{"formula": "MgRuIrGe", "sg": "F-43m, #216", "case": "(110) surface, d_slab = 6.4 Å", "xc": "MS1", "density of electronic states g(E) within roughly 0.2 eV on either side of the Fermi level [states/eV per atom]": 0.691}